{"compound": "K3TbBi2Te6", "space_group": "C2/m", "method": "r²SCAN+rVV10", "volume of the conventional unit cell [Å³]": 863.8, "number of formula units Z": 2, "volume per atom [Å³]": 35.99}
{"compound": "In2GaPAs2", "space_group": "Imm2", "method": "PBE", "volume of the conventional unit cell [Å³]": 317.6, "number of atoms in the cell": 12}
{"compound": "wurtzite Si0.5Ge0.5", "space_group": "P63mc", "method": "PET-OMat-S (machine-learned potential)", "volume of the conventional unit cell [Å³]": 87.79, "number of atoms in the cell": 4}
{"compound": "RbZnBr3", "space_group": "Cmc21", "method": "r²SCAN+rVV10", "volume of the conventional unit cell [Å³]": 642.4, "number of formula units Z": 4, "volume per atom [Å³]": 32.12}
{"compound": "Ho2Ni3Ge5", "space_group": "Ibam", "method": "PBE", "volume of the conventional unit cell (Z = 4) [Å³]": 661.6}
{"compound": "ZrTiIr", "space_group": "I4mm", "method": "r2SCAN", "volume of the conventional unit cell [Å³]": 103.8, "number of formula units Z": 2, "volume per atom [Å³]": 17.30}
{"compound": "ordered Sn0.8Ge0.1Si0.1", "space_group": "I-4", "method": "GFN1-xTB (tight binding)", "volume of the conventional unit cell [Å³]": 627.9, "number of atoms in the cell": 20}
{"compound": "InAl2NSb2", "space_group": "Cm", "method": "MS-B86bl", "volume of the conventional unit cell (Z = 2) [Å³]": 277.6}